Simulation summary

| formula | symmetry | method | remark | result |
|---|---|---|---|---|
| LaPdAgGa2 | I-4m2 | DFT-HSE06 | doubtful: it relaxed to a cell whose proportions differ from the given one's by over 8% | cell volume V (10 atoms) 206.2 Å³; volume per atom 20.62 Å³ |
| CuAl | R-3m, no. 166 | DFT-r2SCAN | - | unit-cell volume (hexagonal axes) 79.84 Å³; number of formula units Z 3; volume per atom 13.31 Å³ |
| BiVO3 | Pm-3m, no. 221 | SCAN+rVV10 | not the ground state | unit-cell volume (5 atoms) 58.35 Å³ |
| titanite-type CaSi2O5 | C2/c, no. 15 | DFT-r2SCAN | - | unit cell volume 321.3 Å³; number of formula units Z 4 |
| Rh2LaAs2 | P4/nmm, no. 129 | DFT-PBE | - | volume of the unit cell (10 atoms) 189.5 Å³ |
| Na2Si3P3 | C2/m, no. 12 | DFT-r2SCAN | - | unit cell volume 684.2 Å³; number of atoms in the cell 32 |
| Bi | Fm-3m, no. 225 | PET-OMAD-S (machine-learned potential) | - | unit cell volume 120.3 Å³; number of atoms in the cell 4 |
| SnK4Te2Se2 | Pnma, no. 62 | r²SCAN+rVV10 | - | conventional cell volume (Z = 4) 1321 Å³; volume per atom 36.70 Å³ |
| NbO | Pm-3m, no. 221 | DFT-PBE | - | unit-cell volume 75.91 Å³; number of atoms in the cell 6; volume per atom 12.65 Å³ |
| HgCu15LaSr39O64 | P1, no. 1 | r²SCAN+U | - | volume of the conventional unit cell 1712 Å³; number of atoms in the cell 120 |
| PrRbSe4 | I4/mcm, no. 140 | r²SCAN+rVV10 | - | volume of the unit cell (24 atoms) 704.2 Å³; volume per atom 29.34 Å³ |
| CoInTiS3 | P21/m | DFT-r2SCAN | - | cell volume V (Z = 2) 246.0 Å³ |
| Ir6Nd8Gd | R-3, no. 148 | PBE+U | - | conventional cell volume (hexagonal axes, 45 atoms) 1161 Å³; volume per atom 25.81 Å³ |
| Cd2CaSr | Fm-3m, no. 225 | DFT-PBE | - | unit cell volume 497.3 Å³; number of formula units Z 4 |
| hexagonal MoP | - | DFT (LDA) | - | unit-cell volume (Z = 1) 27.84 Å³ |
| ZrCl | R-3m, no. 166 | DFT (LDA) | - | volume of the conventional unit cell (hexagonal axes, 12 atoms) 254.1 Å³ |
| BiTlAuAgCl6 | R3, no. 146 | DFT-PBEsol | - | unit cell volume (hexagonal axes, Z = 3) 838.2 Å³ |
| Be3Li3As2P | Cmcm, no. 63 | DFT-r2SCAN | - | unit cell volume 544.7 Å³; number of atoms in the cell 36 |
| Cd2MgP2 | P-3m1, no. 164 | DFT-r2SCAN | - | conventional cell volume (5 atoms) 103.0 Å³; volume per atom 20.60 Å³ |
| GaInMg2 | Pmmm, no. 47 | DFT-r2SCAN | - | cell volume V 165.1 Å³; number of atoms in the cell 8 |
| Sc2Te3 | R-3c, no. 167 | SevenNet-l3i5+D3(BJ) (machine-learned potential) | - | cell volume (hexagonal axes) 876.1 Å³; number of formula units Z 6 |
| Fe3CoNi2 | P4/mmm | SevenNet-0 (machine-learned potential) | - | unit-cell volume 67.69 Å³; number of formula units Z 1 |
| Bi3TlCs2 | P6_3/mmc, no. 194 | r²SCAN+rVV10 | - | unit cell volume (12 atoms) 466.4 Å³; volume per atom 38.87 Å³ |
| Ag5La6 | Immm, no. 71 | DFT-r2SCAN | - | unit cell volume 646.8 Å³; number of formula units Z 2 |
| Sc2GeTe4 | C2/m, no. 12 | DFT-r2SCAN | - | volume of the unit cell 421.1 Å³; number of formula units Z 2 |
| ZrSiSe | P4/nmm, no. 129 | DFT-r2SCAN | - | unit cell volume 112.7 Å³; number of atoms in the cell 6 |
| MoHf2 | P4/mmm, no. 123 | DFT-PBEsol | - | volume of the unit cell 113.9 Å³; number of formula units Z 2; volume per atom 18.98 Å³ |
| CuAsSe2 | Cm | r²SCAN+rVV10 | - | unit cell volume (Z = 2) 173.0 Å³; volume per atom 21.62 Å³ |
| MgNa2SiSe4 | I-42m | PET-OMat-S (machine-learned potential) | - | unit cell volume 451.7 Å³; number of atoms in the cell 16 |
| PbH2 | Fm-3m, no. 225 | DFT-PBE | - | volume of the unit cell (Z = 4) 179.6 Å³ |
| VCsAs2 | Fd-3m, no. 227 | OFR2 | - | unit cell volume 1138 Å³; number of formula units Z 8; volume per atom 35.57 Å³ |
| TaSb | P2_13, no. 198 | r²SCAN+SOC | - | volume of the conventional unit cell (8 atoms) 158.9 Å³ |